First-principles data

| crystal | space group | functional | unit cell volume [Å³] | number of formula units Z |
|---|---|---|---|---|
| Hf3Zr2RuN6 | P3m1 | hybrid DFT (HSE06) | 143.1 | 1 |